Simulation summary

r²SCAN+rVV10 gives a neutral Nb vacancy (site 4 of 4) in Nb4WSe10 in Cm (45-atom cell) an average DOS within approximately ±0.4 eV of the Fermi level of 0.573 states/eV per atom.
DFT-LDA gives ordered ZnSn$_{0.5}$Si$_{0.5}$O$_3$ in R3 an average high-frequency dielectric constant of 4.332, an orientationally averaged refractive index in the long-wavelength limit of 2.081 and a birefringence (n$_e$ − n$_o$) of -0.029.
r²SCAN+rVV10 gives ordered Rb$_{0.5}$Na$_{0.5}$PbI$_3$ in R3 an average Bader volume per Rb atom of 29.8 Å^3, an average Bader volume per Na atom of 10.7 Å^3, an average Bader volume per Pb atom of 27.1 Å^3 and an average Bader volume per I atom of 55.4 Å^3.
HSE predicts that the (1 1 0) facet of AgAlTeS in Cc (outermost layer Te, subsurface Al, from the bulk band edges) has a surface ionization potential of 6.1 eV.
r²SCAN + SOC gives conduction electrons in ordered Ga$_{0.5}$Al$_{0.5}$BO$_3$ in R$\bar{3}$ a Seebeck coefficient S at T = 600 K and doping concentration 1e+18 cm⁻³ of -612 μV/K, a Seebeck coefficient S at T = 600 K and doping concentration 1e+19 cm⁻³ of -414 μV/K, a Seebeck coefficient S at T = 600 K and doping concentration 1e+20 cm⁻³ of -222 μV/K and a Seebeck coefficient S at T = 600 K and doping concentration 1e+21 cm⁻³ of -69 μV/K.
DFT-LDA predicts that silicon ditelluride in Ibam (-0.75% isotropic strain within the (001) plane) has a strain energy of 0.576 meV atom⁻¹ and a mean in-plane stress (negative in compression) of -0.281 GPa.
r²SCAN and r²SCAN+rVV10 gives Ba$_3$Sr$_2$CaS$_6$ in C2/m an optical dielectric constant of 4.46, an ionic dielectric constant of 7.38, an index of refraction (n) of 2.11, a birefringence magnitude of 0.008, a R (below E$_g$) of 0.128 and an electronic polarisability of 44.6 Å³ per formula unit.
r²SCAN+rVV10 predicts that the Im$\bar{3}$m Li(110)/P$\bar{1}$ Mg$_2$V$_2$O$_7$(001) interface (remark: this method failed a lab check: work of separation) has a work of separation of 2.22 J m⁻².
r²SCAN+rVV10 predicts that the Fm$\bar{3}$m TiN(100)/P6$_3$/mmc Be(0001) interface has a work of separation of 1.61 J m⁻², a shortest interfacial contact distance of 1.74 Å and a junction contact potential of -2.58 eV.
r²SCAN+U predicts that Sr$_4$Ta$_3$VO$_{12}$ in Im$\bar{3}$m has an ε$_2$^inter(0.5 eV) of 0.55, an ε$_2$^inter(0.75 eV) of 0.05, an ε$_2$^inter(1 eV) of 0.00, an ε$_2$^inter(1.25 eV) of 1.5, an ε$_2$^inter(1.5 eV) of 21 and an ε$_2$^inter(2 eV) of 1.2.
r²SCAN gives Si in Imma a mean net atomic charge of Si from Bader analysis of 0.00 e.
r²SCAN+rVV10 predicts that the Fm$\bar{3}$m TbN(100)/I4/mmm La$_2$O$_2$Te(103) interface has a work of separation of 0.961 J m⁻², a shortest interfacial contact distance of 2.28 Å and an interface dipole potential of -0.203 eV.
HSE predicts that a disordered solid solution of Cd$_x$Pb$_{1-x}$S (x = 0.75) in P6$_3$mc (remark: The cell didn't keep the structure that is given, since its atoms moved up to 1.5 Å from their sites, so its values are those of a distorted form) has a calculated electronic band gap E$_g$ with SOC included of 2.06 eV.
r²SCAN+rVV10 predicts that the Pm$\bar{3}$m FeCo(110)/P6/mmm TiB$_2$(10$\bar{1}$2) interface has a work of separation of 3.99 J m⁻², a shortest interfacial contact distance of 1.93 Å and a junction contact potential of -0.0951 eV.
r²SCAN gives TiRh2Pd in P4/mmm a CIE 1976 lightness of 85, a CIELAB a* of 0.00, a color parameter b* of -3 and a chroma in the CIE L*a*b* colour space of 3.
r²SCAN+U predicts that Ca2Fe2O7 in Imma (at 300 K) has a phonon frequency at 50% of cumulative κ$_{lat}$ (grain size 100 nm) of 102 1/cm and a phonon frequency at 90% of cumulative κ$_{lat}$ (grain size 100 nm) of 344 1/cm.
r²SCAN + SOC predicts that electrons in Ba3Rh(CN)3 in P63/m (remark: The undoped crystal's own electrons and holes change the coefficient by 10 μV/K or more up to 10¹⁸ per cm³ at 600 K and up to 10¹⁹ at 900 K, and the second set's often at heavier doping and lower temperature too. Those values hang on the gap, and on giving electrons and holes the same relaxation time. r2SCAN usually makes a gap too narrow. HSE06 gives these bands a gap of 0.97 eV) has a Seebeck coefficient S at T = 300 K and doping concentration 1e+18 cm⁻³ of -462 μV/K, a Seebeck coefficient S at T = 300 K and doping concentration 1e+19 cm⁻³ of -268 μV/K and a Seebeck coefficient S at T = 300 K and doping concentration 1e+20 cm⁻³ of -104 μV/K.
r²SCAN gives SnGeSiO6 in P312 a wavenumber of the lowest-lying optical phonon at the Brillouin zone centre (negative if imaginary) of 217.2 1/cm, an average high-frequency dielectric constant of 3.841, an orientationally averaged refractive index in the long-wavelength limit of 1.960 and a birefringence (n$_e$ − n$_o$) of -0.033.
r²SCAN predicts that BaAg2Pa2O7 in Immm has an electron effective mass along b of 0.47 m_e, an electron effective mass along [100] of 0.70 m_e and an electron effective mass along the c axis of 1.3 m_e.
r²SCAN gives Rb$_3$Sr$_2$NpO$_6$ in C2/m a spontaneous magnetization of 0.10 T.
GGA-PBEsol gives Ga$_4$AlN$_3$As$_2$ in Cm an average volume per atom of 15 Å3/atom.
r²SCAN predicts that Pd$_{15}$Bi$_4$Sb in P4/mmm has a CIE 1976 lightness of 85, a CIELAB a* of 1, a color parameter b* of 2 and a chroma in the CIE L*a*b* colour space of 2.
r²SCAN+rVV10 predicts that NaAgSn$_2$I$_6$ in R3 has an average Bader volume per Na atom of 10.0 Å^3, an average Bader volume per Ag atom of 21.1 Å^3, an average Bader volume per Sn atom of 25.2 Å^3 and an average Bader volume per I atom of 48.5 Å^3.
r²SCAN predicts that ordered CaMg$_{0.5}$Zn$_{1.5}$ in P6$_3$/mmc has a bare Drude plasma energy of 4.84 eV, a smallest principal Drude plasma energy ħω_p of 4.53 eV, a lowest plasmon energy of 11.23 eV, a −ε′/ε″ (633 nm) of 1.7, a fraction of incident sunlight absorbed by an opaque specimen of 22 % and a light transmittance τ$_v$ of a 10 nm layer of 37 %.
r²SCAN gives BaAg$_2$GeAs in I4mm a ratio of absorption cross-section to particle volume for a small sphere suspended in water at wavelengths of 400 to 700 nm of 15 μm²/μm³ and a ratio of absorption cross-section to particle volume for a small sphere suspended in water at wavelengths of 700 to 1350 nm of 9.9 μm²/μm³.
r²SCAN+U predicts that Mo4O11 in Pc has a density ρ of 4.00 g/cm^3.
r²SCAN gives Mg$_5$Pt$_{10}$Si$_{16}$ in F$\bar{4}$3m an upper limit of the phonon spectrum of 487 1/cm, a phonon band centre of 232 1/cm, a Debye temperature from the mean phonon frequency of 446 K, a largest gap in the vibrational density of states (VDOS) of 44 1/cm, an energy of zero-point lattice vibrations of 43.2 meV atom⁻¹ and a c$_v$ at 298 K of 0.271 J/(g K).
MACE-MPA-0 (machine-learned potential) predicts that In$_2$Au$_2$Pd in P$\bar{3}$m1 (remark: doubtful: the cell is unstable against strain in DFT) has a C$_{11}$ of 80.12 GPa, a C$_{12}$ of 95.84 GPa, a C$_{13}$ of 49.01 GPa, a C$_{33}$ of 114.6 GPa and a C$_{44}$ of 12.53 GPa.
r²SCAN+rVV10 with HSE06 band edges predicts that a H interstitial defect (H$_{i}$) in AgIn$_5$Se$_8$ in P$\bar{4}$2m (in the growth regime where the defect forms most readily) has a defect formation energy at mid-gap of 0.84 eV.
r²SCAN predicts that EuNi4B in P6/mmm has a CIE 1976 lightness of 81, a CIELAB a* of -2, a color parameter b* of 4 and a chroma in the CIE L*a*b* colour space of 4.
r²SCAN with HSE06 band edges gives the Zr$_2$Rh/GaN(0001) contact (remark: this method failed its lab check) a Schottky barrier Φ$_n$ of 1.75 eV and a Schottky barrier Φ$_p$ of 1.41 eV.
r²SCAN+rVV10 predicts that the SnPS$_3$ bilayer has a layer-breathing force constant per unit area (K$_z$) of 37.3 GPa/nm, an interlayer shear stiffness of 9.9 GPa/nm and an interlayer gap d$_{gap}$ (nucleus to nucleus) of 3.101 Å.